Ca2Ga5Pt3 [Ibam] by r²SCAN → bulk resistivity times mean free path along the axis where the product is largest 39.5 ×10⁻¹⁶ Ω m²
Sr2Zn2O2TeSe [P3m1], electrons by r2SCAN + SOC → maximum power factor per unit relaxation time (PF/τ) at 300 K 2.4 ×10¹⁰ W/(m K² s), maximum power factor per unit relaxation time (PF/τ) at 600 K 7.0 ×10¹⁰ W/(m K² s), maximum power factor per unit relaxation time (PF/τ) at 900 K 11 ×10¹⁰ W/(m K² s)
GeSbTe3 [P21/m] by LDA → lowest optical-branch frequency at the BZ center (negative for an imaginary mode) 42.11 cm⁻¹
Li3MgRh4Zn4 [Cm] by r2SCAN+SOC → formation energy per atom -0.3 eV atom⁻¹